Formula & Space group & Functional & Site moments without the 4f moments of Dy (Ce) [μB] \\
\hline
As2CeDyO2Zn2 & P4mm & r2SCAN & 0.89 \\